Calculated properties

With r2SCAN meta-GGA, we obtain for CsV3O6(SeO3)2 (P63) a principal component of the electric field gradient at the cesium site of -0.122 ×10²¹ V/m², a Cs quadrupolar asymmetry parameter η_Q of 0.00, a magnitude of the Cs quadrupole coupling constant of 0.010 MHz, a highest NQR transition frequency for Cs of 0.002 MHz, a principal component of the electric field gradient at the vanadium site of -6.42 ×10²¹ V/m² and a V quadrupolar asymmetry parameter η_Q of 0.62.
With r2SCAN meta-GGA, we obtain for Li3TmSc2Se6 (C2/m) a m_h* along b of 0.58 m_e, an a-axis hole mass m_h,a of 0.58 m_e and an out-of-plane hole effective mass (⊥ ab) of 1.2 m_e.
Calculations on C28H28CoN2O12 (P-1) with r²SCAN+rVV10 shifted to the HSE06 gap yield a long-wavelength index of refraction of 1.77, an electronic dielectric constant of 3.13, an index of refraction at 589 nm of 1.81, a static electronic birefringence of 0.351, a birefringence Δn at 589 nm of 0.400 and an Abbe number (ν_d) of 25.
Calculations on YAlPAs (P3m1) with M06-2X yield a calculated band-gap energy of 3.88 eV.
Calculations on a V_Sn center in Ag2MgSnSe4 (I-4) (under the most favorable growth conditions for the defect) with r²SCAN+rVV10 with HSE06 band edges (remark: further charges may be stable) yield a defect formation energy at mid-gap of 2.78 eV.
Calculations on Zr2ZnC (R-3m) with PET-MAD-S 1.6 (machine-learned potential) yield a bulk modulus K of 97 GPa.
Calculations on C3H6KNO5 (P21/c) with r²SCAN+rVV10 yield a Pugh ratio (K/G) of 2.44, a longitudinal elastic wave velocity (v_l) of 4.66 km/s, a transverse wave speed c_T of 2.40 km/s, an average acoustic velocity of 2.68 km/s, a Debye temperature (Θ_D) of 375 K and a minimum lattice thermal conductivity κ_min of 1.2 W/(m K).
With r2SCAN meta-GGA, we obtain for MgAl2Si10O24 (Cm) a crystal density of 1.59 g/cm³, an energy relative to competing phases of 67 meV per atom and a cohesion energy of 6.35 eV atom⁻¹.
With r2SCAN meta-GGA, we obtain for Al on Si's site next to Ga on Si's site in diamond cubic Si (Fd-3m) an association energy for Al_Si⁻¹ + Ga_Si⁻¹ -> (Al_Si–Ga_Si)⁻² (isolated defects minus complex) of -0.64 eV.
With r2SCAN meta-GGA, we obtain for MgHfWO6 (P42nm) a modulus of elasticity in shear of 94.9 GPa, an elastic modulus of 243 GPa, a negative ratio of transverse to axial strain of 0.28, a crystal density of 7.73 g/cm³, a B of 184 GPa and a universal anisotropy index A^U of 1.2.
Calculations on MgTi2Ni3 (P4/mmm) with r2SCAN meta-GGA yield a colour parameter L* of 71, an a* coordinate in CIELAB color space of 0.00, a b* coordinate in CIELAB colour space of -6 and a CIELAB chroma of 6.
With r²SCAN+rVV10, we obtain for C11H15CuN3O5 (P-1) a calculated band-gap energy of 1.83 eV.